DFT results

GGA-PBEsol predicts that scandium aluminate perovskite in Pnma has an elastic tensor component C33 of 390 GPa, an elastic tensor component C44 of 117 GPa and an elastic tensor component C66 of 157 GPa.